At the PBE level, PbSrHfSnO6 in Pmmm shows a conventional cell volume (Z = 1) of 141.4 Å³ and a volume per atom of 14.14 Å³. According to r2SCAN, BaH2S2 in R-3m has a conventional cell volume (hexagonal axes) of 330.0 Å³, a number of formula units Z of 3 and a volume per atom of 22.00 Å³. According to r²SCAN+rVV10, Li2HfCl6 in R-3 has a conventional cell volume (hexagonal axes, Z = 3) of 598.0 Å³ and a volume per atom of 22.15 Å³. According to PBEsol, Mg2InBi in Pmmn has a conventional cell volume (8 atoms) of 197.9 Å³. At the r2SCAN level, DyYCu2O2Se2 in P4mm shows a conventional cell volume (8 atoms) of 130.5 Å³ and a volume per atom of 16.31 Å³. According to MACE-MPA-0 (machine-learned potential), Ti6Co5Fe in Immm has a conventional cell volume of 317.4 Å³ and a number of atoms in the cell of 24. According to PBEsol, Zn2SSe in P3m1 has a conventional cell volume of 332.7 Å³, a number of formula units Z of 4 and a volume per atom of 20.79 Å³. According to r2SCAN, VSBr in Pmmn has a conventional cell volume (6 atoms) of 142.1 Å³ and a volume per atom of 23.68 Å³. At the LAK level, CsLuSe2 in R-3m shows a conventional cell volume (hexagonal axes, 12 atoms) of 387.3 Å³ and a volume per atom of 32.28 Å³. At the PET-OMat-S (machine-learned potential) level, K2ThCu2S4 in C2/m shows a conventional cell volume of 421.7 Å³ and a number of formula units Z of 2. At the PBEsol level, NiTe2 in Pnnm shows a conventional cell volume (Z = 2) of 131.4 Å³. According to PBE, Na5Cl3I2 in C2/m has a conventional cell volume of 555.0 Å³, a number of formula units Z of 2 and a volume per atom of 27.75 Å³. At the MACE-MPA-0 (machine-learned potential) level, CdZn2Te3 in Imm2 shows a conventional cell volume of 383.9 Å³, a number of atoms in the cell of 12 and a volume per atom of 31.99 Å³. According to HSE06, RbHSe in P21/m has a conventional cell volume (6 atoms) of 181.2 Å³. At the r²SCANh level, BaCd26OS26 in Fm-3m shows a conventional cell volume of 4372 Å³ and a number of formula units Z of 4. According to BEEF-vdW, Ba6Bi3O2 in I4/mmm has a conventional cell volume of 841.3 Å³ and a number of atoms in the cell of 22. According to mBEEF, TiNb2RuN4 in Pmm2 has a conventional cell volume of 85.89 Å³ and a number of formula units Z of 1. According to optB86b-vdW, AlSn3Cu2 in Fmm2 has a conventional cell volume of 467.2 Å³ and a number of formula units Z of 4. At the BEEF-vdW level, HfMnRhGe in F-43m shows a conventional cell volume of 236.3 Å³ and a number of formula units Z of 4. At the HSE06 level, BeGe4O9 in C2/m shows a conventional cell volume of 514.1 Å³ and a number of formula units Z of 4. At the PBEsol level, AgTeSe2 in I4/mmm shows a conventional cell volume (8 atoms) of 179.6 Å³ and a volume per atom of 22.45 Å³. At the r2SCAN level, Cd2Zn3HgS5Te in P1 shows a conventional cell volume of 284.9 Å³ and a number of formula units Z of 1. At the HSE06 level, NbPt2Al3 in P4/mmm shows a conventional cell volume (6 atoms) of 90.29 Å³. According to r2SCAN, TlCu(SeO4)2 in R-3 has a conventional cell volume (hexagonal axes) of 529.2 Å³ and a number of atoms in the cell of 36. According to rVV10, LiScBr4 in P2/m has a conventional cell volume of 161.8 Å³ and a number of atoms in the cell of 6. At the SevenNet-0 (machine-learned potential) level, CoPd in P-6m2 shows a conventional cell volume of 27.03 Å³ and a number of formula units Z of 1. At the r²SCAN+rVV10 level, NaSnIBr2 in Cc shows a conventional cell volume (Z = 4) of 703.0 Å³. According to PBEsol, TiNb2V in F-43m has a conventional cell volume of 257.8 Å³ and a number of formula units Z of 4. At the PBEsol level, Sr8TiRuO12 in R-3 shows a conventional cell volume (hexagonal axes, 66 atoms) of 960.0 Å³. At the PBE level, K2Na2PBr in P4mm shows a conventional cell volume of 190.1 Å³ and a number of formula units Z of 1. At the r2SCAN level, LaAu2Ga3 in C2/m shows a conventional cell volume (24 atoms) of 497.5 Å³. At the PBEsol level, α-PbO2-type GeO2 shows a conventional cell volume of 110.8 Å³, a number of atoms in the cell of 12 and a volume per atom of 9.230 Å³.